When Ir1 Ni1 Sn4 (R3̄m) is calculated with HSE12s, the lowest Γ-point phonon frequency excluding acoustic modes (imaginary reported as negative) is 66.14 cm⁻¹.